Simulation summary

r²SCAN gives YMgAlGe2 [P3m1] an ε_2 at 0.5 eV excluding the intraband (Drude) term of 1.4, an ε_2 at 0.75 eV excluding the intraband (Drude) term of 0.49, an ε_2 at 1 eV excluding the intraband (Drude) term of 7.4, an ε_2 at 1.25 eV excluding the intraband (Drude) term of 18, an ε_2 at 1.5 eV excluding the intraband (Drude) term of 19 and an ε_2 at 2 eV excluding the intraband (Drude) term of 16. LDA gives LaFe2C2 [I4/mmm] (+4.5% (001) biaxial strain, out-of-plane dimension fixed) a density of states within about 0.2 eV of the Fermi energy of 0.603 states/eV per atom. optB86b-vdW predicts that RhGa4 [P-421c] (remark: doubtful: it includes the strain energy of another functional's geometry) has an E_form of -0.29 eV per atom. r²SCAN gives K3La(AsO4)2 [P21] a b-axis electron effective mass of 0.51 mₑ, an electron effective mass at 32° from the c axis of 0.52 mₑ and an electron effective mass at 32° from the normal to the bc plane of 0.57 mₑ. r²SCAN predicts that LaHfRh2 [P4/mmm] has a density of electronic states at ε_F of 0.81 per eV per atom. r²SCAN gives KSn2 [P-3m1] a total magnetic moment per atom of 0.00 μ_B/atom. r²SCAN predicts that half-Heusler ScRhTe (evaluated at temperature T = 300 K) has a frequency at 50% cumulative lattice thermal conductivity for 100 nm grains of 87 cm⁻¹ and a frequency at 90% cumulative lattice thermal conductivity for 100 nm grains of 142 cm⁻¹. MACE-MPA-0 (machine-learned potential) predicts that Sr3BPO3 [P63/mmc] has an E_form of -2.43 eV per atom.